First-principles data

LaSe(100)/TiPtSn(100) by r2SCAN+rVV10 (remark: this method failed a lab check: work of separation) => work of separation 1.77 J/m²
chalcopyrite AgFeSe<sub>2</sub> by r2SCAN+rVV10 (remark: in its own antiferromagnetic order) => net moment 0.00 μB/atom
tetragonal intermetallic NbMnPt<sub>6</sub> (space group P4/mmm) by r²SCAN => permittivity at 633 nm (ε1) 8.0, permittivity at 633 nm (ε2) 41
BaSrVS4 (space group P21/m) by r2SCAN+rVV10 => field gradient Vzz (Ba) 3.56 ×10²¹ V/m², field gradient's asymmetry (Ba) 0.77, quadrupole coupling size (Ba) 20.3 MHz, highest NQR line (Ba) 11.1 MHz, field gradient Vzz (Sr) -3.31 ×10²¹ V/m², field gradient's asymmetry (Sr) 0.96
trigonal Sr<sub>3</sub>ScRu<sub>2</sub>O<sub>9</sub> (strontium scandium ruthenium oxide) (space group P-3m1) by r²SCAN => field gradient Vzz (Sc) -0.21 ×10²¹ V/m², field gradient's asymmetry (Sc) 0.00, quadrupole coupling size (Sc) 1.14 MHz, highest NQR line (Sc) 0.244 MHz
monoclinic Sr<sub>3</sub>La<sub>4</sub>O<sub>9</sub> (strontium lanthanum oxide) (space group Cc), (11-1) surface plane by r²SCAN => surface energy 0.95 J/m2
orthorhombic intermetallic Y<sub>6</sub>Au<sub>5</sub> (space group Immm) by r²SCAN => unscreened plasma energy of free electrons 3.19 eV, least unscreened plasma energy over polarisations 2.50 eV, lowest plasmon 12.07 eV, plasmonic quality −ε1/ε2 at 633 nm 0.72, sunlight absorbed by an opaque piece 38 %, daylight through a 10 nm film 50 %
tetragonal Sr<sub>2</sub>Au<sub>4</sub>AlGe<sub>3</sub> (strontium gold aluminum germanide) (space group P-4m2) by r²SCAN => interband ε2 (0.5 eV) 38, interband ε2 (0.75 eV) 41, interband ε2 (1 eV) 25, interband ε2 (1.25 eV) 17, interband ε2 (1.5 eV) 16, interband ε2 (2 eV) 13
Tb3Fe5O12 (space group Ia-3d) by r²SCAN => lattice constant a 12.372 Å; vs experimental value: a = 12.434 Å (garnet, 290 K, neutron powder diffraction)
monoclinic Sr<sub>3</sub>IO<sub>7</sub> (space group Cm) by r2SCAN shifted to the HSE06 gap => refractive index at long wavelengths 1.80, electronic permittivity 3.24, refractive index at 589 nm 1.85, birefringence at long wavelengths 0.055, birefringence at 589 nm 0.086, Abbe number 19
tetragonal intermetallic YMg<sub>3</sub>Rh<sub>4</sub> (space group P4/mmm) by r²SCAN => states at the Fermi level per eV per atom of its element (Y 4d) 0.37, states at the Fermi level per eV per atom of its element (Rh 4d) 0.54
monoclinic LiAlH<sub>4</sub> (lithium aluminum hydride) (space group P2<sub>1</sub>/c), element: Al, hole: whole by r2SCAN, with a whole hole => first inflection of the Al K edge with a whole hole 1562.6 eV, first peak of the Al K edge with a whole hole 1563.3 eV, cross-section at the first peak of the Al K edge with a whole hole 0.330 Mb, tallest peak of the Al K edge with a whole hole 1563.3 eV